Simulation summary

r2SCAN meta-GGA predicts that triclinic SnIn₈Ag₂ (space group #2) has an elastic tensor component C24 of 2.6 GPa, an elastic tensor component C25 of 0.3 GPa, an elastic tensor component C26 of -2.7 GPa, an elastic tensor component C34 of 0.4 GPa, an elastic tensor component C35 of 0.2 GPa and an elastic tensor component C36 of -0.5 GPa.

r2SCAN meta-GGA gives orthorhombic Ga₁₅Ir₁₆Os₁₆Ti₁₆Ge (space group #42) a density of 14.67 g/cm^3, a signed distance to the hull of all other phases (positive above) of 23 meV atom⁻¹, a cohesion energy of 6.40 eV/atom and a total density of states (TDOS) at EF of 0.24 per eV per atom.

r2SCAN+D3(BJ) predicts that tetragonal Nb₄Si₃GeSe₄ (space group #121) has a mean atomic volume of 18.4 Å³ per atom.

r2SCAN meta-GGA predicts that V8Al4C3N (space group P-3m1) has a ⟨V_Bader⟩(V) of 10.3 Å3, a ⟨V_Bader⟩(Al) of 16.4 Å3, a ⟨V_Bader⟩(C) of 10.3 Å3 and a ⟨V_Bader⟩(N) of 9.5 Å3.